Simulation summary

GaInO2 (R-3m) by SevenNet-l3i5 (machine-learned potential) → volume 14.9 Å^3/atom
La2TiS5 (Pnma) by r2SCAN → rigidity modulus 43.5 GPa, E-modulus 112 GPa, Poisson ratio 0.29, mass density 4.77 g cm⁻³, bulk modulus 86.6 GPa, universal anisotropy factor AU 0.27